Formula & Space group & Method & E$_{inv}$ (G0W0, negative for inverted bands) [eV] & Classification margin from one-shot GW [eV] \\
\hline
trigonal CaGe$_2$S$_2$ & P$\bar{3}$m1 & G0W0 from HSE06 with spin-orbit coupling & 0.58 & 0.58 \\
trigonal GaGe$_2$Te & P$\bar{3}$m1 & G0W0 from HSE06 with spin-orbit coupling & 1.28 & 1.28 \\